DFT results

derived from perturbation theory for the dielectric response (r2SCAN) gives hexagonal GST124 (R-3m) a highest principal index of refraction of 7.06 and an average Born effective charge of Sb of 7.67 e.

r2SCAN+D3 predicts that IrSI (F-43m) has a calculated density of 7.67 g/cc.

DFT-PBEsol predicts that AlNbO4 (C2/c) has a Debye temperature (elastic) of 673.7 K and a harmonic average of the effective mass of holes over crystal directions of 1.082 m_0.

DFT-r2SCAN predicts that the lanthanum nickel phosphide LaNiP (P6$_{3}$/mmc) has an intrinsic resistivity at 300 K of 68 μΩ cm.